Sr3Al2N4 [Pnna] / DFT (r2SCAN) / unit cell volume (36 atoms): 564.1 Å³
L12 TaIr3 [Pm-3m, no. 221] / vdW-DF3-opt2 / unit-cell volume (Z = 1): 59.44 Å³
ordered Mg0.5Hg0.5Te [P3m1, no. 156] / DFT (r2SCAN) / volume of the unit cell (4 atoms): 138.7 Å³
SrAl2SnO6 [P4/mmm, no. 123] / SevenNet-l3i5 (machine-learned potential) / cell volume V: 107.2 Å³ / number of formula units Z: 1 / volume per atom: 10.72 Å³
Co3TiS5 [P-3m1, no. 164] / r²SCAN+rVV10 / unit cell volume (Z = 8): 1084 Å³
Ce5PuN6 [C2/m] / DFT (r2SCAN) / cell volume V: 388.1 Å³ / number of formula units Z: 2
AlB2-type vanadium diboride / SevenNet-l3i5 (machine-learned potential) / volume of the conventional unit cell: 23.58 Å³ / number of formula units Z: 1
BaMg7Hg2 [P4/mmm, no. 123] / DFT (PBEsol) / conventional cell volume (10 atoms): 239.8 Å³